{"formula": "PbIrF6", "sg": "R-3, rhombohedral", "xc": "DFT (LDA)", "remark": "another spin order may be lower", "net magnetic moment [μB per formula unit]": 0.98}
{"formula": "Ba3NiSi2O8", "sg": "C2/c, monoclinic", "xc": "PBE+U", "remark": "another spin order may be lower", "total magnetic moment per formula unit [μB]": 2.00}
{"formula": "Cd2SnSiP4", "sg": "I-4, tetragonal", "xc": "hybrid DFT (HSE06)", "net magnetic moment [μB/formula unit]": 0.00}
{"formula": "Mn5B2", "sg": "C2/c", "xc": "HSE12s", "remark": "another spin order may be lower", "magnetic moment [μB/formula unit]": 19.79}